Simulation summary

compound & space group & method & volume per atom [A^3/atom] \\
\hline
Cl$_{8}$Fe$_{2}$Ra & P$\bar{1}$ & r²SCAN+U+rVV10 & 29.7 \\
Hf4AuSnN2 & P-6m2 & r²SCAN & 16.2 \\